tetragonal Bi2Y2Ca [P4/mbm] by r2SCAN+rVV10 -> states at the Fermi level 0.27 per eV per atom
K2Zn2BiAs [P-6m2] by r2SCAN+rVV10 -> states at the Fermi level 0.042 per eV per atom
tetragonal SnNi2Hf2 [P42/mnm] by r2SCAN -> states at the Fermi level 0.43 per eV per atom
LaRh5As2 [Immm] by r2SCAN -> states at the Fermi level 0.56 per eV per atom
monoclinic Sn2BiTl3Te6 [C2/m] by r2SCAN+rVV10 -> states at the Fermi level 0.51 per eV per atom
tetragonal Rh4WMg3 [I4/mmm] by r2SCAN -> states at the Fermi level 0.22 per eV per atom
monoclinic RuNaO2 [C2/m] by r2SCAN -> states at the Fermi level 0.11 per eV per atom
NiIr3 [I4/mmm] by r2SCAN -> states at the Fermi level 1.00 per eV per atom
rhombohedral ZnNi2Ba [R-3m] by r2SCAN -> states at the Fermi level 0.64 per eV per atom
orthorhombic AlCu5Ni6 [Immm] by r2SCAN -> states at the Fermi level 0.62 per eV per atom
ScV6Sn6 [P6/mmm] by r2SCAN -> states at the Fermi level 0.30 per eV per atom
Ca3Cu4Ga2 [C2/m] by r2SCAN -> states at the Fermi level 0.42 per eV per atom
LaZn2Ge [P4/mmm] by r2SCAN -> states at the Fermi level 0.39 per eV per atom
tetragonal Pd4Sr2Ge3Si [P-4m2] by r2SCAN -> states at the Fermi level 0.44 per eV per atom
La2ZnBi4 [P-4m2] by r2SCAN+rVV10 -> states at the Fermi level 0.32 per eV per atom
cubic ZnMgSi [F-43m] by r2SCAN -> states at the Fermi level 0.088 per eV per atom
rhombohedral Zn9Hf2Ca [R-3m] by r2SCAN -> states at the Fermi level 0.43 per eV per atom
CaAg4Al6 [P-6m2] by r2SCAN -> states at the Fermi level 0.32 per eV per atom
trigonal Cu2YCaGe2 [P-3m1] by r2SCAN -> states at the Fermi level 0.35 per eV per atom
tetragonal Al4GaAg3Ba2 [P-4m2] by r2SCAN -> states at the Fermi level 0.53 per eV per atom
tetragonal Sn3Ir4Ba2Sb [P-4m2] by r2SCAN -> states at the Fermi level 0.54 per eV per atom
orthorhombic Mo3W2Ta3 [Pmmm] by r2SCAN -> states at the Fermi level 0.46 per eV per atom
tetragonal Zn3Rh4Ge [P4/mmm] by r2SCAN -> states at the Fermi level 0.28 per eV per atom
cubic Bi3Sr4 [I-43d] by r2SCAN+rVV10 -> states at the Fermi level 0.81 per eV per atom
orthorhombic Ru2GeAs [Pmc21] by r2SCAN -> states at the Fermi level 0.36 per eV per atom
SnSbTe2 [P4/mmm] by r2SCAN+rVV10 -> states at the Fermi level 0.58 per eV per atom
tetragonal Al3Ga4AgLa2 [P-4m2] by r2SCAN -> states at the Fermi level 0.23 per eV per atom
orthorhombic Ir3Mo [Pmmn] by r2SCAN -> states at the Fermi level 0.62 per eV per atom
C14 Laves phase Pb2K by r2SCAN -> states at the Fermi level 0.39 per eV per atom
Sr3Pd2Zn2P4 [P-3m1] by r2SCAN -> states at the Fermi level 0.22 per eV per atom
tetragonal MnZr2Mg [P4/mmm] by r2SCAN -> states at the Fermi level 0.67 per eV per atom
Y3SeS2 [P-3m1] by r2SCAN -> states at the Fermi level 0.48 per eV per atom